PBEsol+DMFT gives Nb2BiS6 (C2/m) a linear specific heat coefficient γ of 3.024 mJ/(mol K²). PBEsol+DMFT predicts that CoPtCu5 (R3m) has a linear specific heat coefficient γ of 46.340 mJ/(mol K²). PBEsol+DMFT predicts that AgNiI4 (C2) has a linear specific heat coefficient γ of 25.254 mJ/(mol K²). PBEsol+DMFT gives NiCu4S5 (I-4) a linear specific heat coefficient γ of 20.19 mJ/(mol K²). PBEsol+DMFT predicts that Hf2Co6B (Fm-3m) (-1.5% biaxial strain in the (001) plane) has a linear specific heat coefficient γ of 32.157 mJ/(mol K²). PBEsol+DMFT predicts that La4RuIr (Cmmm) has a linear specific heat coefficient γ of 8.970 mJ/(mol K²). PBEsol+DMFT predicts that V2AgTe4 (P3m1) has a linear specific heat coefficient γ of 36.883 mJ/(mol K²). PBEsol+DMFT predicts that C15 ZrCo2 has a linear specific heat coefficient γ of 13.170 mJ/(mol K²).